DFT results

* LaNiRhP2 (P4/nmm): DFT (r2SCAN) occupation n_5d per La atom 2.3, occupation n_4f per La atom 0.2, band center ε_4f − EF of occupied La states -2.49 eV, occupation n_3d per Ni atom 8.8, band center ε_3d − EF of occupied Ni states -2.79 eV, occupation n_4d per Rh atom 8.3
* CaCu(CO3)2 (P-1): r2SCAN+U occupation n_3d per Cu atom 9.2, occupied Cu 3d band centre relative to the VBM -3.33 eV, occupation n_2p per C atom 1.4, occupied C 2p band centre relative to the VBM -6.38 eV, occupation n_2p per O atom 4.9, occupied O 2p band centre relative to the VBM -3.54 eV
* RbTlPaBr6 (P-31c): r2SCAN+rVV10 occupation n_5f per Pa atom 1.8, occupied Pa 5f band centre relative to the VBM -1.27 eV, occupation n_4p per Br atom 5.3, occupied Br 4p band centre relative to the VBM -3.34 eV
* Y2Pd3Cu2 (C2/m): DFT (r2SCAN) occupation n_4d per Y atom 1.9, band center ε_4d − EF of occupied Y states -2.74 eV, occupation n_4d per Pd atom 9.4, band center ε_4d − EF of occupied Pd states -3.24 eV, occupation n_3d per Cu atom 9.7, band center ε_3d − EF of occupied Cu states -2.91 eV
* Ba5In2As6 (Pbam): r2SCAN+rVV10 occupation n_5p per Ba atom 6.0, occupied Ba 5p band centre relative to the VBM -13.38 eV, occupation n_5s per In atom 1.1, occupied In 5s band centre relative to the VBM -5.94 eV, occupation n_5p per In atom 1.9, occupation n_4s per As atom 1.7
* Pt5AgGe (P4/mmm): DFT (r2SCAN) occupation n_4p per Ge atom 2.7, band center ε_4p − EF of occupied Ge states -4.89 eV
* ScZr6Co2 (Immm): DFT (r2SCAN) occupation n_3d per Sc atom 1.8, band center ε_3d − EF of occupied Sc states -1.05 eV, occupation n_4d per Zr atom 3.1, band center ε_4d − EF of occupied Zr states -1.58 eV, occupation n_3d per Co atom 7.9, band center ε_3d − EF of occupied Co states -2.00 eV
* Au3SnSb (P21/m): r2SCAN+rVV10 occupation n_5s per Sb atom 1.8, band center ε_5s − EF of occupied Sb states -9.44 eV, occupation n_5p per Sb atom 3.5, band center ε_5p − EF of occupied Sb states -3.21 eV
* CaZnAl3 (I-4m2): DFT (r2SCAN) occupation n_3d per Zn atom 9.9, band center ε_3d − EF of occupied Zn states -7.67 eV, occupation n_3p per Al atom 2.7, band center ε_3p − EF of occupied Al states -2.97 eV
* Co2VTe3 (P21/m): r2SCAN+rVV10 occupation n_3d per Co atom 7.8, band center ε_3d − EF of occupied Co states -2.33 eV, occupation n_3d per V atom 3.9, band center ε_3d − EF of occupied V states -1.88 eV, occupation n_5s per Te atom 1.8, band center ε_5s − EF of occupied Te states -11.56 eV
* HfCrCo4 (F-43m): DFT (r2SCAN) occupation n_5d per Hf atom 3.3, band center ε_5d − EF of occupied Hf states -2.67 eV, occupation n_3d per Cr atom 5.1, band center ε_3d − EF of occupied Cr states -1.60 eV, occupation n_3d per Co atom 7.7, band center ε_3d − EF of occupied Co states -2.74 eV
* Sr2Zn3As2O2 (I4/mmm): DFT (r2SCAN) occupation n_2p per O atom 5.4, occupied O 2p band centre relative to the VBM -3.17 eV